formula; space group; theory; result
Zr2TiGe2; P4/mbm; OFR2; "volume of the conventional unit cell 181.4 Å³; number of formula units Z 2"
NbTiSi; I4/mmm; DFT-HSE06; "unit-cell volume 187.2 Å³; number of atoms in the cell 12"
Pb3STe2; P-3m1; WC; "cell volume 186.6 Å³; number of formula units Z 1"
RhZnGe; P4/nmm; DFT-r2SCAN; "conventional cell volume (6 atoms) 88.68 Å³; volume per atom 14.78 Å³"
jeppeite (potassium hexatitanate); -; PBE0; "unit cell volume (Z = 2) 529.6 Å³; volume per atom 12.61 Å³"
La3In5; Cmcm; r2SCAN+rVV10; "cell volume V 931.2 Å³; number of atoms in the cell 32"
WCo; P-1; DFT-PBEsol; volume of the conventional unit cell (4 atoms) 50.76 Å³
TiRhAl4; Cmmm; MS1; "unit cell volume 221.2 Å³; number of formula units Z 2"
K4HBr3; P4/mmm; SevenNet-0 (machine-learned potential); "unit-cell volume 280.2 Å³; number of formula units Z 1"
ordered ZrS0.5Se0.5Te; P3m1; vdW-DF3-opt2; "cell volume 160.9 Å³; number of atoms in the cell 6"
MgAg8In2; C2/m; PET-OMat-S (machine-learned potential); unit cell volume (Z = 2) 414.4 Å³
delta3-molybdenum mononitride; -; DFT-PBEsol; "cell volume V 156.9 Å³; number of atoms in the cell 16; volume per atom 9.808 Å³"
BaAsSe2; C2; r2SCAN+rVV10; "unit cell volume 494.6 Å³; number of atoms in the cell 16"
monoclinic bismuth chromite; -; r2SCAN+U; volume of the unit cell (Z = 8) 476.4 Å³
Ag3PSe4; Pmn2_1; PET-MAD-S 1.6 (machine-learned potential); "cell volume 389.1 Å³; number of atoms in the cell 16"
V4InC2As; P-6m2; DFT-PBEsol; volume of the conventional unit cell (Z = 1) 97.95 Å³